First-principles data

Compound & Space group & System & Functional & Zero phonon line (hole capture at charge -1) [eV] & Mean phonon energy (hole capture at charge -1) [meV] \\
\hline
molybdenum trioxide-II & P2$_1$/m, #11 & Ho$_\text{Mo}$ defect & DFT-HSE06 & 2.31 & 53 \\